DFT results

Ca2Rh3CuAs4 (P-4m2) by r²SCAN -> 450 nm reflectance 34 %, 550 nm reflectance 46 %, 633 nm reflectance 55 %, 650 nm reflectance 58 %
La4Pd5Pt2 (P2/m) by r²SCAN -> 450 nm reflectance 45 %, 550 nm reflectance 46 %, 633 nm reflectance 44 %, 650 nm reflectance 45 %
BaCr2P2 (I4/mmm) by r²SCAN -> 450 nm reflectance 31 %, 550 nm reflectance 34 %, 633 nm reflectance 31 %, 650 nm reflectance 31 %
Mg2ZnAl (Amm2) by r²SCAN -> 450 nm reflectance 82 %, 550 nm reflectance 83 %, 633 nm reflectance 80 %, 650 nm reflectance 79 %
TiCrMn (Imma) by r²SCAN -> 450 nm reflectance 59 %, 550 nm reflectance 61 %, 633 nm reflectance 63 %, 650 nm reflectance 62 %
FeCo2Pt (I-4m2) by r²SCAN -> 450 nm reflectance 60 %, 550 nm reflectance 61 %, 633 nm reflectance 62 %, 650 nm reflectance 62 %
Ti3InN (C2/m) by r²SCAN -> 450 nm reflectance 49 %, 550 nm reflectance 53 %, 633 nm reflectance 54 %, 650 nm reflectance 54 %
Sr2Ru2Ge2C (C2/m) by r²SCAN -> 450 nm reflectance 42 %, 550 nm reflectance 41 %, 633 nm reflectance 43 %, 650 nm reflectance 43 %
Ba2Pt3AuSn4 (P-4m2) by r²SCAN -> 450 nm reflectance 46 %, 550 nm reflectance 62 %, 633 nm reflectance 67 %, 650 nm reflectance 67 %
Sr2Ag4InGa3 (P-4m2) by r²SCAN -> 450 nm reflectance 65 %, 550 nm reflectance 74 %, 633 nm reflectance 74 %, 650 nm reflectance 75 %
RbZn3F9 (P6/mmm) by r²SCAN -> 450 nm reflectance 28 %, 550 nm reflectance 33 %, 633 nm reflectance 26 %, 650 nm reflectance 27 %
SrPdCu2Si (Imm2) by r²SCAN -> 450 nm reflectance 52 %, 550 nm reflectance 54 %, 633 nm reflectance 56 %, 650 nm reflectance 57 %
Ca3Pt3Tl2Pb (Amm2) by r²SCAN -> 450 nm reflectance 49 %, 550 nm reflectance 60 %, 633 nm reflectance 61 %, 650 nm reflectance 61 %
BaMgAl3 (I-4m2) by r²SCAN -> 450 nm reflectance 60 %, 550 nm reflectance 56 %, 633 nm reflectance 55 %, 650 nm reflectance 55 %
BaCa4Mg5 (P4/mmm) by r²SCAN -> 450 nm reflectance 60 %, 550 nm reflectance 61 %, 633 nm reflectance 58 %, 650 nm reflectance 58 %
BaSr2Al9 (R-3m) by r²SCAN -> 450 nm reflectance 65 %, 550 nm reflectance 63 %, 633 nm reflectance 66 %, 650 nm reflectance 66 %
Ti5Ru6Al (Immm) by r²SCAN -> 450 nm reflectance 60 %, 550 nm reflectance 59 %, 633 nm reflectance 57 %, 650 nm reflectance 58 %
Mg4IrPtSn2 (P-6m2) by r²SCAN -> 450 nm reflectance 44 %, 550 nm reflectance 46 %, 633 nm reflectance 52 %, 650 nm reflectance 52 %
Cs2Hg2SnBr4 (I4/mmm) by r²SCAN+rVV10 -> 450 nm reflectance 23 %, 550 nm reflectance 22 %, 633 nm reflectance 34 %, 650 nm reflectance 40 %
Ba8Au3In2 (Cmmm) by r²SCAN -> 450 nm reflectance 34 %, 550 nm reflectance 36 %, 633 nm reflectance 41 %, 650 nm reflectance 46 %
CaZn5 (Cmcm) by r²SCAN -> 450 nm reflectance 63 %, 550 nm reflectance 63 %, 633 nm reflectance 60 %, 650 nm reflectance 58 %
ScRhZn (P-62m) by r²SCAN -> 450 nm reflectance 53 %, 550 nm reflectance 46 %, 633 nm reflectance 46 %, 650 nm reflectance 49 %
HfGeS (I4/mmm) by r²SCAN -> 450 nm reflectance 47 %, 550 nm reflectance 40 %, 633 nm reflectance 36 %, 650 nm reflectance 38 %
Sr6PdPt (R-3) by r²SCAN -> 450 nm reflectance 45 %, 550 nm reflectance 61 %, 633 nm reflectance 67 %, 650 nm reflectance 67 %
As8Se9 (R-3m) by r²SCAN+rVV10 -> 450 nm reflectance 68 %, 550 nm reflectance 63 %, 633 nm reflectance 60 %, 650 nm reflectance 59 %
W4Pt5Cu (P4/mmm) by r²SCAN -> 450 nm reflectance 60 %, 550 nm reflectance 58 %, 633 nm reflectance 59 %, 650 nm reflectance 61 %
MgAl3 (P63/mmc) by r²SCAN -> 450 nm reflectance 90 %, 550 nm reflectance 90 %, 633 nm reflectance 89 %, 650 nm reflectance 89 %
NdAu2In (Fm-3m) by r²SCAN -> 450 nm reflectance 42 %, 550 nm reflectance 69 %, 633 nm reflectance 77 %, 650 nm reflectance 78 %
La4Cu2In5 (P2/m) by r²SCAN -> 450 nm reflectance 49 %, 550 nm reflectance 56 %, 633 nm reflectance 61 %, 650 nm reflectance 61 %